Calculated properties

Formula, Symmetry, Functional, Result
HfAuGa2, P4/mmm, DFT-r2SCAN, unit cell volume (Z = 1) 68.36 Å³
Sr2IrRhN2, Pmmm, rMS-RPBEl, unit cell volume (Z = 1) 113.9 Å³; volume per atom 18.98 Å³